{"compound": "Mg2OS", "space_group": "Pmmn", "method": "hybrid DFT (HSE06)", "lattice thermal conductivity along the most conductive direction at room temperature from the Boltzmann transport equation with HSE06 [W m⁻¹ K⁻¹]": 11.15}
{"compound": "zinc-blende gallium arsenide", "space_group": "F-43m, no. 216", "method": "hybrid DFT (HSE06)", "lattice thermal conductivity along the most conductive direction at room temperature from the Boltzmann transport equation with HSE06 [W m⁻¹ K⁻¹]": 45.05, "Δκ_L/κ_L from natural to isotopically pure composition (HSE06, 300 K) [%]": 2.3}
{"compound": "CaSiTeO6", "space_group": "P6322, no. 182", "method": "hybrid DFT (HSE06)", "lattice thermal conductivity along the most conductive direction at room temperature from the Boltzmann transport equation with HSE06 [W m⁻¹ K⁻¹]": 20.38}
{"compound": "BiSbSeBr", "space_group": "R-3m", "system": "temperature: 300", "method": "HSE06+D3", "remark": "without scattering by electrons, k-mesh untested", "lattice thermal conductivity along the most conductive direction at room temperature from the Boltzmann transport equation with HSE06 [W m⁻¹ K⁻¹]": 3.44, "directionally averaged lattice thermal conductivity κ_L of the isotopically pure crystal at room temperature from the HSE06 phonon BTE [W m⁻¹ K⁻¹]": 2.54, "a-axis lattice thermal conductivity at room temperature (BTE, HSE06) [W m⁻¹ K⁻¹]": 3.44, "HSE06 phonon thermal conductivity in the b direction at room temperature from Boltzmann transport theory [W m⁻¹ K⁻¹]": 3.44, "lattice part of the thermal conductivity parallel to c at room temperature (Boltzmann transport theory, HSE06 hybrid DFT) [W m⁻¹ K⁻¹]": 0.66}